We ran r2SCAN on La6PtAg5 (space group Cmmm) and found that its CIELAB lightness L* is 77, its CIELAB a* (+ red, − green) is -8, its yellowness (b*) is 5 and its chroma (C*ab) is 9.